With DFT (PBE), we obtain for Li13Al2Si2 in R-3m a magnetic moment per formula unit of 0.00 μB. With DFT (r2SCAN), we obtain for Y$_5$CdAs$_4$ in #87 a magnetic moment per formula unit of 0.00 μB. With DFT-LDA, we obtain for cubic FeScS3 in Pm-3m (remark: doubtful; another spin order may be lower) a magnetic moment per formula unit of 2.41 μB. Calculations on Rb$_2$PbAc$_6$SnTe$_6$ in #225 with r²SCAN+rVV10 yield a magnetic moment per formula unit of 0.00 μB. With DFT (r2SCAN), we obtain for Au$_2$Mn$_2$AsSb in #99 a magnetic moment per formula unit of 0.17 μB. Calculations on UNpTi in #187 with DFT (r2SCAN) yield a magnetic moment per formula unit of 0.00 μB. With DFT (r2SCAN), we obtain for FeNi2Zn in Pmma a magnetic moment per formula unit of 4.13 μB. Calculations on La3MgIn in Cmcm with DFT (r2SCAN) yield a magnetic moment per formula unit of 0.00 μB. Calculations on LaCr$_2$As$_2$ in #139 with r²SCAN+rVV10 yield a magnetic moment per formula unit of 0.00 μB. Calculations on Tl$_2$MnSnTe$_4$ in #121 with r²SCAN+rVV10 yield a magnetic moment per formula unit of 0.00 μB. Calculations on BePo (beryllium polonide) in #186 with DFT (r2SCAN) yield a magnetic moment per formula unit of 0.00 μB. With DFT (r2SCAN), we obtain for TaS2Br2 in C2/m a magnetic moment per formula unit of 0.00 μB. Calculations on RbKO in #216 with DFT (r2SCAN) yield a magnetic moment per formula unit of 0.00 μB. Calculations on MnFe in #51 with DFT (r2SCAN) yield a magnetic moment per formula unit of 0.00 μB. Calculations on BeIn2GeN4 in Pmn21 with r²SCAN+rVV10 yield a magnetic moment per formula unit of 0.00 μB. Calculations on LiMg$_5$Ni$_2$O$_8$ in #123 with DFT (r2SCAN) yield a magnetic moment per formula unit of 0.00 μB. With rev-vdW-DF2, we obtain for Cs$_3$Li$_2$CuSeS$_2$ in #51 a magnetic moment per formula unit of 0.00 μB. Calculations on TaWCo3Al3 in Pmm2 with v2-sregTM (remark: another spin order may be lower) yield a magnetic moment per formula unit of 2.73 μB. With hybrid DFT (HSE06), we obtain for AgMgGaTe$_3$ in #20 a magnetic moment per formula unit of 0.00 μB. With SCAN, we obtain for MoCuAl$_2$ in #123 (remark: other calculations of this phase find no net moment) a magnetic moment per formula unit of 0.59 μB. With DFT (r2SCAN), we obtain for L21 Pd$_2$ZrAl a magnetic moment per formula unit of 0.00 μB. Calculations on LaGeB in #109 with DFT (PBEsol) yield a magnetic moment per formula unit of 0.00 μB. Calculations on Zr$_2$SiAsSe$_2$ in #47 with DFT (r2SCAN) yield a magnetic moment per formula unit of 0.00 μB. Calculations on Er$_2$O$_2$(SO$_4$) in #121 with DFT (r2SCAN) (remark: 4f moments left out) yield a magnetic moment per formula unit of 0.00 μB.